Computed values

Calculations on Zr6RuBi2 intermetallic in P-62m, no. 189 (element: Ru) with PBEsol, harmonic yield a ratio of the lowest phonon gap's upper edge to its lower (1 if there is no gap) by PBEsol of 1.12, a zero-point energy by PBEsol of 24.2 meV per atom, a vibrational entropy at 298 K by PBEsol of 350.1 J/(mol K), a mean frequency of Ru's vibrations by PBEsol of 112 cm⁻¹, a mean force constant of Ru by PBEsol of 88 N/m and a root-mean-square displacement of Ru along one axis at 0 K by PBEsol of 0.043 Å.

With PBEsol, harmonic, we obtain for Y3ScO6 in R-3 a ratio of the lowest phonon gap's upper edge to its lower (1 if there is no gap) by PBEsol of 1, a zero-point energy by PBEsol of 61.4 meV per atom, a vibrational entropy at 298 K by PBEsol of 191 J/(mol K) and a harmonic heat capacity at 298 K by PBEsol of 199 J/(mol K).

Calculations on HfBeSi in P63/mmc (element: Hf) with PBEsol, harmonic yield a ratio of the lowest phonon gap's upper edge to its lower (1 if there is no gap) by PBEsol of 1.77, a zero-point energy by PBEsol of 64.2 meV per atom, a vibrational entropy at 298 K by PBEsol of 62.1 J/(mol K), a mean frequency of Hf's vibrations by PBEsol of 132 cm⁻¹, a mean force constant of Hf by PBEsol of 202 N/m and a root-mean-square displacement of Hf along one axis at 0 K by PBEsol of 0.0278 Å.

Calculations on the yttrium silver sulfide YAgS2 in R3m, no. 160 (element: Ag) with PBEsol, harmonic yield a ratio of the lowest phonon gap's upper edge to its lower (1 if there is no gap) by PBEsol of 1.1, a zero-point energy by PBEsol of 31.0 meV per atom, a vibrational entropy at 298 K by PBEsol of 151.2 J/(mol K), a harmonic heat capacity at 298 K by PBEsol of 93.2 J/(mol K) and a mean frequency of Ag's vibrations by PBEsol of 61 cm⁻¹.

Calculations on AlB2-type LuB2 in P6/mmm with PBEsol, harmonic yield a ratio of the lowest phonon gap's upper edge to its lower (1 if there is no gap) by PBEsol of 1.94, a zero-point energy by PBEsol of 78.2 meV per atom and a vibrational entropy at 298 K by PBEsol of 49.8 J/(mol K).

Calculations on anti-K2NiF4-type K4OBr2 (element: K) with PBEsol, harmonic yield a ratio of the lowest phonon gap's upper edge to its lower (1 if there is no gap) by PBEsol of 1.19, a zero-point energy by PBEsol of 21.3 meV per atom, a vibrational entropy at 298 K by PBEsol of 325.5 J/(mol K), a harmonic heat capacity at 298 K by PBEsol of 168.0 J/(mol K) and a mean frequency of K's vibrations by PBEsol of 103 cm⁻¹.

Calculations on NaGeBr3 in R-3 with PBEsol, harmonic yield a ratio of the lowest phonon gap's upper edge to its lower (1 if there is no gap) by PBEsol of 1, a zero-point energy by PBEsol of 18.1 meV per atom, a vibrational entropy at 298 K by PBEsol of 240.0 J/(mol K) and a harmonic heat capacity at 298 K by PBEsol of 122.0 J/(mol K).

Calculations on the calcium cadmium nitride CaCdN in P4/nmm, no. 129 with PBEsol, harmonic yield a ratio of the lowest phonon gap's upper edge to its lower (1 if there is no gap) by PBEsol of 1.04, a zero-point energy by PBEsol of 42.7 meV per atom and a vibrational entropy at 298 K by PBEsol of 89.1 J/(mol K).